rev-vdW-DF2 predicts that Zr2SnSe6 in P-31m has a cell volume V (9 atoms) of 231.7 Å³. PET-OMAD-S (machine-learned potential) gives TiAg in P4/mmm a unit cell volume (2 atoms) of 32.46 Å³. DFT-r2SCAN gives Nb8Ni3Pt in C2/m a unit cell volume (Z = 2) of 379.3 Å³. DFT-PBE predicts that Mn3Pd4NiGe2 in R-3m has a conventional cell volume (hexagonal axes) of 874.2 Å³ and a number of atoms in the cell of 60. SevenNet-l3i5 (machine-learned potential) predicts that GeC3O8 in C2 has a unit cell volume of 225.2 Å³ and a number of atoms in the cell of 24. rev-vdW-DF2 predicts that AlBN2 in P-3m1 has a cell volume V of 99.09 Å³ and a number of formula units Z of 2. DFT-r2SCAN gives Ba3Sc4O9 in R-3 a unit cell volume (hexagonal axes) of 691.3 Å³ and a number of formula units Z of 3. PBE+D3(BJ) predicts that CdTiO2Cl2 in Pmm2 has a conventional cell volume (6 atoms) of 108.9 Å³. DFT-r2SCAN predicts that CsBeAsO4 in Pna21 has a unit-cell volume (28 atoms) of 430.1 Å³ and a volume per atom of 15.36 Å³. PBE+D4 gives In3N2As in Imm2 a volume of the conventional unit cell (12 atoms) of 232.3 Å³ and a volume per atom of 19.36 Å³. r2SCAN+rVV10 predicts that Tl3UBr2Cl6 in C2/m has a unit cell volume of 810.2 Å³, a number of atoms in the cell of 24 and a volume per atom of 33.76 Å³. MACE-MPA-0 (machine-learned potential) gives CsCuCl2 in P4/nmm a unit cell volume of 230.0 Å³ and a number of formula units Z of 2.